At the RPBE level, the (111) facet of MgCu4Sn in F-43m, #216 shows an adsorption energy of atomic oxygen at the GGA-RPBE level of 0.40 eV, a *CO adsorption energy ΔE from RPBE of -0.88 eV and a RPBE adsorption energy difference ΔE_O − ΔE_CO of 1.27 eV.

At the r2SCAN meta-GGA level, YNi6Pt6 in Immm, #71 shows an average QTAIM atomic volume of Y of 13.2 Å3, an average QTAIM atomic volume of Ni of 10.4 Å3 and an average QTAIM atomic volume of Pt of 18.0 Å3.

At the r2SCAN, for the best-conducting or the mean polarisation level, LaSm2Th4N7 in P63/mmc, #194 shows a lowest plasmon energy (best-conducting or mean polarization) of 2.07 eV.

According to r2SCAN with HSE06 band edges, F_Se in Sc2Se2S in C2/m, #12 (under the most favorable growth conditions for the defect) has a formation energy (E_F = E_g/2) of 0.50 eV.

According to r2SCAN with HSE06 band edges, Al_Mg in Sr3Mg2Cu2As4 in P-3m1, #164 has a trap level E_t − E_v (0/1+) of 0.96 eV and a trap depth E_c − E_t (0/1+) of 0.04 eV.

At the HSE06 hybrid DFT level, CaNb4O11 in P6322 shows a calculated minimum direct band gap of 4.32 eV and a calculated E_gap with SO coupling of 4.18 eV.

At the r2SCAN+rVV10 level, Y2NBr2Cl in C2/m shows an electron occupation of the 4d subshell per yttrium atom of 1.6, an yttrium 4d band centre (filled states only, valence band top at zero) of -2.45 eV, an electron occupation of the 2p subshell per nitrogen atom of 4.1, a nitrogen 2p band centre (filled states only, valence band top at zero) of -1.03 eV, an electron occupation of the 4p subshell per bromine atom of 5.4 and a bromine 4p band centre (filled states only, valence band top at zero) of -2.48 eV.

According to r2SCAN+rVV10, CdZn4Se5 in I-4 has a G-modulus of 26 GPa and a Young modulus of 68 GPa.

According to r2SCAN shifted to the HSE06 gap, Li5ScO4 in P2/m, #10 has a n at 589 nm along the indicatrix axis 38° from the crystallographic c axis of 1.76, a refractive index for 589 nm light polarised parallel to the b-axis of 1.78 and a RI at 589 nm (vibration direction 39° from a) of 1.81.

At the r2SCAN meta-GGA level, spinel Co3Se4 in Fd-3m (at 600 K) shows a force from third-order IFCs as % of that from second-order IFCs at classical thermal displacements of 23, a % of heat-carrying phonon scattering from 4ph processes of 9 and a tunnelling contribution as a percentage of thermal conductivity of 4.

At the DFT (PBEsol) level, MoAs in P4/nmm shows a lowest zone-center optical phonon frequency (negative if imaginary) of 137.2 cm^-1, a basal-plane resistivity due to electron-phonon scattering at room temperature of 21.32 uOhm cm, a phonon-limited resistivity along the c axis at room temperature of 23.29 uOhm cm, a total EPC strength λ of 0.605 and a conduction-electron mean free path at room temperature of 4.438 nm.

At the r2SCAN+U level, MnScPaO6 in P312, #149 shows an average QTAIM atomic volume of Mn of 6.7 Å3, an average QTAIM atomic volume of Sc of 8.1 Å3, an average QTAIM atomic volume of Pa of 15.8 Å3 and an average QTAIM atomic volume of O of 12.9 Å3.

According to r2SCAN meta-GGA, Ti8ZnC4 in C2/m has a resistivity–mean free path product along the worst axis of 26.5 ×10⁻¹⁶ Ω m².

At the CCSD(T) embedded in RPA+ level, phosphorus interstitial migration in Ge (q=+1) (remark: The program warned of gap_may_close) shows a migration energy E_m for 3D transport of 0.35 eV.

At the MACE-MPA-0 (machine-learned potential) level, Cs2TaOBr3Cl2 in Fmm2, #42 shows a formation energy per atom of -1.9 eV atom⁻¹.

According to r2SCAN meta-GGA, La5Pb3Se in P63/mcm has a magnetization M of 0.1 μ_B/atom.

According to HSE06 hybrid DFT, Ta2NbW5 in Pmm2 has a formation energy per atom of 0.1 eV atom⁻¹.

According to r2SCAN meta-GGA, CuGePSe in R3m, #160 has an a-axis lattice constant of 3.847 Å, a length of lattice vector c of 19.05 Å, a theoretical density of 5.023 g/cm^3 and a mean nearest-neighbour distance of 2.279 Å.

According to r2SCAN meta-GGA, VAu3 in P4/mmm, #123 has a R(450 nm) of 57 %, a R(550 nm) of 58 %, a R(633 nm) of 60 % and a R(650 nm) of 60 %.

At the a fit to the RPA's screening (on r2SCAN's bands) level, TlTiS4 in P21/c, #14 shows a screening parameter μ of 1.23 Å⁻¹.

At the HSE06 hybrid DFT level, Rb2NaCu2Br6 in C2/m, #12 shows a calculated energy gap of 0.0 eV.

According to r2SCAN meta-GGA, ScMg2Au6 in C2/c, #15 has an ω_p of 4.08 eV, an rms Fermi velocity ⟨v_F²⟩^(1/2) of 5.60 ×10⁵ m/s, a resistivity–mean free path product (ρλ) of 18.0 ×10⁻¹⁶ Ω m², a smallest principal plasma frequency of 3.61 eV, a largest principal value of ω_p of 4.37 eV and a ρ × λ (best axis) of 15.2 ×10⁻¹⁶ Ω m².

According to r2SCAN meta-GGA, Ti3Mn5P4 in Pm, #6 has an ω_p of 2.01 eV, an rms Fermi velocity ⟨v_F²⟩^(1/2) of 1.98 ×10⁵ m/s, a resistivity–mean free path product (ρλ) of 26.0 ×10⁻¹⁶ Ω m², a smallest principal plasma frequency of 1.77 eV, a largest principal value of ω_p of 2.33 eV and a ρ × λ (best axis) of 19.8 ×10⁻¹⁶ Ω m².

According to r2SCAN meta-GGA, W5MoCr4 in P4/mmm, #123 has a G-modulus of 139 GPa, a Young modulus of 359 GPa, a Poisson's ratio of 0.29, a theoretical density of 14.4 g/cm^3, a hydrostatic bulk modulus of 291 GPa and a universal elastic anisotropy (A_U) of 0.19.